{"compound": "Sr5P3F", "space_group": "P63/mcm", "method": "r2SCAN+rVV10 and r2SCAN", "strongest Raman line [cm-1]": 251, "strongest Raman line percent of area": 45, "strongest Raman line efficiency [×10⁻⁹ per cm per sr]": 1400, "total Raman efficiency [×10⁻⁹ per cm per sr]": 3100, "mean electronic permittivity": 6.99}
{"compound": "LiH3Se2O6", "space_group": "Pc", "method": "r²SCAN", "strongest Raman line [cm-1]": 804, "strongest Raman line percent of area": 13, "strongest Raman line efficiency [×10⁻⁹ per cm per sr]": 130, "total Raman efficiency [×10⁻⁹ per cm per sr]": 970, "mean electronic permittivity": 2.97}
{"compound": "Cu3NbTe3Se", "space_group": "R3m", "method": "r2SCAN+rVV10 and r2SCAN", "strongest Raman line [cm-1]": 192, "strongest Raman line percent of area": 57, "strongest Raman line efficiency [×10⁻⁹ per cm per sr]": 9900, "total Raman efficiency [×10⁻⁹ per cm per sr]": 17000, "mean electronic permittivity": 8.87}
{"compound": "Sc3AsO7", "space_group": "C2221", "method": "r²SCAN", "strongest Raman line [cm-1]": 784, "strongest Raman line percent of area": 16, "strongest Raman line efficiency [×10⁻⁹ per cm per sr]": 94, "total Raman efficiency [×10⁻⁹ per cm per sr]": 580, "mean electronic permittivity": 4.46}
{"compound": "ThRhSb", "space_group": "F-43m", "method": "r2SCAN+rVV10 and r2SCAN", "strongest Raman line [cm-1]": 121, "strongest Raman line percent of area": 91, "strongest Raman line efficiency [×10⁻⁹ per cm per sr]": 30000, "total Raman efficiency [×10⁻⁹ per cm per sr]": 33000, "mean electronic permittivity": 17.98}
{"compound": "ZrTe", "space_group": "P-6m2", "method": "r²SCAN", "strongest Raman line [cm-1]": 203}
{"compound": "Zn4B6O12S", "space_group": "I-43m", "method": "r²SCAN", "strongest Raman line [cm-1]": 186, "strongest Raman line percent of area": 40, "strongest Raman line efficiency [×10⁻⁹ per cm per sr]": 13, "total Raman efficiency [×10⁻⁹ per cm per sr]": 32, "mean electronic permittivity": 3.26}
{"compound": "SnAgLa3Se7", "space_group": "P63", "method": "r2SCAN+rVV10 and r2SCAN", "strongest Raman line [cm-1]": 197, "strongest Raman line percent of area": 34, "strongest Raman line efficiency [×10⁻⁹ per cm per sr]": 3800, "total Raman efficiency [×10⁻⁹ per cm per sr]": 11000, "mean electronic permittivity": 8.12}
{"compound": "SnZrS3", "space_group": "Pnma", "method": "r2SCAN+rVV10 and r2SCAN", "strongest Raman line [cm-1]": 330, "strongest Raman line percent of area": 22, "strongest Raman line efficiency [×10⁻⁹ per cm per sr]": 5500, "total Raman efficiency [×10⁻⁹ per cm per sr]": 25000, "mean electronic permittivity": 8.49}
{"compound": "GaCuSeS", "space_group": "Cc", "method": "r²SCAN", "strongest Raman line [cm-1]": 220, "strongest Raman line percent of area": 42, "strongest Raman line efficiency [×10⁻⁹ per cm per sr]": 6400, "total Raman efficiency [×10⁻⁹ per cm per sr]": 15000, "mean electronic permittivity": 8.35}
{"compound": "AlAgLa2S5", "space_group": "Cmc21", "method": "r²SCAN", "strongest Raman line [cm-1]": 270, "strongest Raman line percent of area": 15, "strongest Raman line efficiency [×10⁻⁹ per cm per sr]": 320, "total Raman efficiency [×10⁻⁹ per cm per sr]": 2100, "mean electronic permittivity": 6.97}
{"compound": "Cd8Te7Se", "space_group": "F-43m", "method": "r2SCAN+rVV10 and r2SCAN", "strongest Raman line [cm-1]": 107, "strongest Raman line percent of area": 32, "strongest Raman line efficiency [×10⁻⁹ per cm per sr]": 170, "total Raman efficiency [×10⁻⁹ per cm per sr]": 530, "mean electronic permittivity": 7.42}
{"compound": "ScZnAg2F7", "space_group": "Imm2", "method": "r²SCAN", "strongest Raman line [cm-1]": 78, "strongest Raman line percent of area": 18, "strongest Raman line efficiency [×10⁻⁹ per cm per sr]": 13, "total Raman efficiency [×10⁻⁹ per cm per sr]": 76, "mean electronic permittivity": 2.60}
{"compound": "Y3Ag3TeS8", "space_group": "R-3m", "method": "r²SCAN", "strongest Raman line [cm-1]": 204, "strongest Raman line percent of area": 32, "strongest Raman line efficiency [×10⁻⁹ per cm per sr]": 1100, "total Raman efficiency [×10⁻⁹ per cm per sr]": 3500, "mean electronic permittivity": 7.42}
{"compound": "Ti", "space_group": "P6/mmm", "method": "r²SCAN", "strongest Raman line [cm-1]": 187}
{"compound": "Sn2OF5", "space_group": "C2/m", "method": "r²SCAN", "strongest Raman line [cm-1]": 600, "strongest Raman line percent of area": 59, "strongest Raman line efficiency [×10⁻⁹ per cm per sr]": 680, "total Raman efficiency [×10⁻⁹ per cm per sr]": 1100, "mean electronic permittivity": 2.87}
{"compound": "BiB2O4(OH)", "space_group": "P31", "method": "r²SCAN", "strongest Raman line [cm-1]": 159, "strongest Raman line percent of area": 12, "strongest Raman line efficiency [×10⁻⁹ per cm per sr]": 89, "total Raman efficiency [×10⁻⁹ per cm per sr]": 760, "mean electronic permittivity": 3.92}
{"compound": "Cd4Te3Se", "space_group": "R3m", "method": "r2SCAN+rVV10 and r2SCAN", "strongest Raman line [cm-1]": 161, "strongest Raman line percent of area": 32, "strongest Raman line efficiency [×10⁻⁹ per cm per sr]": 430, "total Raman efficiency [×10⁻⁹ per cm per sr]": 1300, "mean electronic permittivity": 7.38}
{"compound": "SrWON2", "space_group": "Pca21", "method": "r²SCAN", "strongest Raman line [cm-1]": 271, "strongest Raman line percent of area": 33, "strongest Raman line efficiency [×10⁻⁹ per cm per sr]": 26000, "total Raman efficiency [×10⁻⁹ per cm per sr]": 78000, "mean electronic permittivity": 7.63}
{"compound": "In2ZnTe2S2", "space_group": "P1", "method": "r2SCAN+rVV10 and r2SCAN", "strongest Raman line [cm-1]": 142, "strongest Raman line percent of area": 39, "strongest Raman line efficiency [×10⁻⁹ per cm per sr]": 5800, "total Raman efficiency [×10⁻⁹ per cm per sr]": 15000, "mean electronic permittivity": 7.28}
{"compound": "Heusler AlTaNi2", "method": "r²SCAN", "strongest Raman line [cm-1]": 130}